{"formula": "RuPd2", "sg": "P-3m1", "xc": "GGA-PBE", "net magnetic moment [μB per formula unit]": 0.00}